Calculations on Ag3S2 (Fdd2) with r²SCAN yield a permittivity at 633 nm (ε1) of 1.8 and a permittivity at 633 nm (ε2) of 5.1.

Calculations on Pm-3m SrTl(111) on P63/mmc Al5C3N(0001) with r2SCAN+rVV10 with HSE06 band edges (remark: this method failed a lab check: a barrier's change between two metals on one substrate) yield an electron barrier of 0.633 eV and a hole barrier of 1.67 eV.

With r2SCAN+U+rVV10, we obtain for CoSbO2(PO4) (P21/c) a density of 5.04 g/cm³ and an energy above competing phases of 58 meV/atom.

With r2SCAN with HSE06 band edges, we obtain for a nitrogen substitutional on oxygen in InGeO3 (P-31m) (remark: further charges may be stable) a zero phonon line (hole capture at charge -1) of 1.74 eV.